Task: estimate the MACE-MPA-0 (machine-learned potential) result for Ag2PbSe2O8 in R-3m.
Answer: cell volume V (hexagonal axes, Z = 3) 575.0 Å³

Q: What does r²SCAN give for Cu3Si in P63/mmc?
A: The unit cell volume (8 atoms) is 92.88 Å³.

Q: What does SOGGA give for AlCuCoHf in #25?
A: The unit cell volume (Z = 1) is 56.10 Å³.

Task: estimate the PW91 result for SnGeS2 in #8.
Answer: conventional cell volume 184.6 Å³ and number of formula units Z 2

Task: estimate the MS2 result for MgZnIn in F-43m.
Answer: volume of the conventional unit cell 253.8 Å³ and number of formula units Z 4

Task: estimate the PBE result for InMg2Li2 in #166.
Answer: conventional cell volume (hexagonal axes) 308.9 Å³ and number of atoms in the cell 15

Q: What does r²SCAN give for AlIn5Ca in #123?
A: The unit cell volume (7 atoms) is 179.1 Å³.

Q: What does optPBE-vdW give for alpha-MgCl2?
A: The unit-cell volume (hexagonal axes, Z = 3) is 206.0 Å³ and the volume per atom is 22.89 Å³.

Task: estimate the MACE-MPA-0+D3(BJ) (machine-learned potential) result for α-ZrBaP2O8.
Answer: unit cell volume 366.2 Å³ and number of formula units Z 2

Task: estimate the r²SCAN+rVV10 result for Zn2Mg2SrBaP4 in #164.
Answer: unit cell volume 224.2 Å³, number of formula units Z 1 and volume per atom 22.42 Å³

Q: What does PBEsol give for Al2Ti in #11?
A: The unit cell volume (Z = 2) is 94.98 Å³.

Q: What does PBEsol give for TiTa4Re5 in P4/mmm?
A: The volume of the conventional unit cell is 157.2 Å³ and the number of atoms in the cell is 10.